## BaAg₂MnV₂O₈ (P3̄)
r²SCAN+U results
volume of the unit cell (14 atoms): 194.9 Å³
volume per atom: 13.92 Å³

## malayaite (CaSnSiO₅)
revPBE results
volume of the unit cell: 416.0 Å³
number of formula units Z: 4
volume per atom: 13.00 Å³

## Sr3SiCl2 (Immm)
r²SCAN+D3(BJ) results
volume of the unit cell (Z = 2): 367.5 Å³

## ordered HgS₀.₆Se₀.₂Te₀.₂ (Imm2)
Stillinger-Weber (force field) results
volume of the unit cell: 544.5 Å³
number of atoms in the cell: 20
volume per atom: 27.22 Å³